Computed values

DFT-PBE predicts that InNa2AgO2 in I4mm has a unit-cell volume (12 atoms) of 217.3 Å³ and a volume per atom of 18.11 Å³.
DFT (LDA) gives SrScCuTe3 in Cmcm a volume of the conventional unit cell of 616.9 Å³, a number of formula units Z of 4 and a volume per atom of 25.71 Å³.
MS2 predicts that Be8Se5O3 in Cm has a cell volume (32 atoms) of 405.4 Å³ and a volume per atom of 12.67 Å³.
DFT-HSE06 gives Tl2NaSbO4 in I-4 a unit-cell volume (16 atoms) of 325.0 Å³ and a volume per atom of 20.31 Å³.
DFT-r2SCAN gives SrMgCr2O8 in P-3m1 a unit cell volume (Z = 1) of 173.9 Å³.
DFT-PBEsol gives face-centered cubic Au a volume of the conventional unit cell (4 atoms) of 68.08 Å³ and a volume per atom of 17.02 Å³.
DFT-r2SCAN gives Mn2Os(CN)6 in P-31m a volume of the conventional unit cell of 212.7 Å³, a number of formula units Z of 1 and a volume per atom of 14.18 Å³.
SevenNet-0 (machine-learned potential) gives β1-Cu3Al in Fm-3m a cell volume V of 198.4 Å³ and a number of formula units Z of 4.
HSEsol predicts that B27-TiB has a unit cell volume (8 atoms) of 82.24 Å³.
DFT-r2SCAN predicts that NiIr2Pt in I-4m2 has a volume of the unit cell of 109.1 Å³, a number of atoms in the cell of 8 and a volume per atom of 13.64 Å³.
DFT-r2SCAN predicts that Cs2AgAlC6 in Imm2 has a conventional cell volume (20 atoms) of 537.6 Å³.
vdW-DF3-opt1 gives In5NP2As2 in R3m a unit cell volume (hexagonal axes) of 738.8 Å³ and a number of atoms in the cell of 30.
MACE-MPA-0 (machine-learned potential) gives NaLiGe2Cl6 in R3 a volume of the unit cell (hexagonal axes) of 861.1 Å³, a number of formula units Z of 3 and a volume per atom of 28.70 Å³.
DFT-HSE06 gives Cs4Au2SbAs in Amm2 a cell volume of 647.3 Å³ and a number of atoms in the cell of 16.
HSEsol predicts that hexagonal perovskite Ba3MgSb2O9 has a unit-cell volume (Z = 2) of 416.4 Å³.
DFT-HSE06 gives Zn6PtO8 in Fm-3m a volume of the conventional unit cell of 631.2 Å³ and a number of atoms in the cell of 60.
r2SCAN+rVV10 gives Li2SnBr6 in R-3 a volume of the conventional unit cell (hexagonal axes) of 716.9 Å³ and a number of formula units Z of 3.
DFT (LDA) predicts that GeTiO3 in R-3 has a volume of the conventional unit cell (hexagonal axes, 30 atoms) of 394.3 Å³.
GFN1-xTB (tight binding) gives PtTiNb2S8 in P3m1 (remark: doubtful: it relaxed to a cell whose proportions differ from the given one's by over 8%) a conventional cell volume (Z = 1) of 194.1 Å³.
DFT-PBEsol gives IrPtP in F-43m a unit cell volume (Z = 4) of 175.4 Å³.
PBE+D4 gives NaAuO in Cmme a volume of the unit cell (12 atoms) of 224.1 Å³ and a volume per atom of 18.67 Å³.
HSEsol predicts that Ni2InSn in P63/mmc has a unit-cell volume of 122.8 Å³, a number of atoms in the cell of 8 and a volume per atom of 15.35 Å³.
DFT-PBEsol predicts that rock-salt VH in Fm-3m has a unit cell volume of 59.46 Å³, a number of atoms in the cell of 8 and a volume per atom of 7.432 Å³.
SevenNet-l3i5 (machine-learned potential) predicts that W2VC2Si in Cm has a cell volume V of 137.9 Å³ and a number of atoms in the cell of 12.
PBE+U predicts that CuNi5F12 in Cmmm has a volume of the conventional unit cell (Z = 2) of 414.7 Å³.
SevenNet-l3i5 (machine-learned potential) predicts that Sn4Ge4TeSSe6 in Pm has a conventional cell volume (16 atoms) of 424.1 Å³.
r2SCAN+rVV10 gives NbSbSe4 in P21/m a unit-cell volume of 304.0 Å³ and a number of atoms in the cell of 12.
r2SCAN+rVV10 gives Co2Te in Cmcm (remark: doubtful) a volume of the conventional unit cell (Z = 4) of 214.8 Å³.
DFT-r2SCAN gives Ni8ZnGe2 in C2/m a unit cell volume (22 atoms) of 247.3 Å³ and a volume per atom of 11.24 Å³.
DFT-r2SCAN predicts that La2Bi2O4TeSe in Pm has a cell volume (10 atoms) of 222.1 Å³.
DFT-r2SCAN gives dhcp La in P63/mmc a cell volume V of 149.0 Å³ and a number of atoms in the cell of 4.
PET-MAD-S 1.6 (machine-learned potential) predicts that TiRh4Zn2Ga in P4/mmm has a unit cell volume of 109.3 Å³ and a number of formula units Z of 1.